Compound & Space group & Functional & Result \\
\hline
Pt4Au & R-3m & r²SCAN & NN Au–Au separation 2.79 angstrom; NN Pt–Pt separation 2.79 angstrom \\
Zn$_2$Cu$_2$Ni$_3$ & C2/m & r²SCAN & shortest Ni–Zn bond length 2.47 angstrom; shortest Ni–Cu bond length 2.48 angstrom \\
NpRbI$_4$ & P$\bar{1}$ & r2SCAN+rVV10 & shortest Np–I bond length 3.05 angstrom; shortest Rb–I bond length 3.54 angstrom \\
Rb$_5$SbO$_5$ & C2 & r²SCAN & shortest Sb–O bond length 1.93 angstrom; shortest Rb–O bond length 2.69 angstrom \\
Pt$_9$Zr$_2$Y & P4/mmm & r²SCAN & shortest Zr–Pt bond length 2.80 angstrom; NN Pt–Pt separation 2.83 angstrom; shortest Y–Pt bond length 2.86 angstrom \\
PtRh$_2$Ru$_3$ & C2/m & r²SCAN & NN Ru–Ru separation 2.62 angstrom; shortest Ru–Rh bond length 2.66 angstrom; NN Rh–Rh separation 2.67 angstrom; shortest Rh–Pt bond length 2.69 angstrom \\
Nd$_2$Si$_2$O$_7$ & P2$_1$/c & r²SCAN & shortest Si–O bond length 1.60 angstrom; shortest Nd–O bond length 2.35 angstrom \\
Sr2MnZrSe5 & Cmc21 & r2SCAN+rVV10 & shortest Mn–Se bond length 2.44 angstrom; shortest Zr–Se bond length 2.64 angstrom; shortest Sr–Se bond length 3.05 angstrom \\
Rh$_3$Ba$_5$N$_3$ & P$\bar{6}$2m & r²SCAN & shortest Rh–N bond length 1.89 angstrom; shortest Ba–N bond length 2.84 angstrom \\
PtRh & Pmmn & r²SCAN & shortest Rh–Pt bond length 2.69 angstrom \\
Cs2Ba2NpO6 & C2/m & r²SCAN & shortest Np–O bond length 2.08 angstrom; shortest Ba–O bond length 2.65 angstrom; shortest Cs–O bond length 3.02 angstrom \\
Sn$_3$Ag$_3$Sc$_2$ & Pmmm & r²SCAN & NN Ag–Ag separation 2.93 angstrom; shortest Sc–Sn bond length 3.00 angstrom; shortest Ag–Sn bond length 3.01 angstrom \\